First-principles data

* TlNbO<sub>4</sub> [#13], keeping the InNbO<sub>4</sub> lattice: GGA-PBEsol (remark: doubtful) hole mass (harmonic mean over directions) 1.210 m_e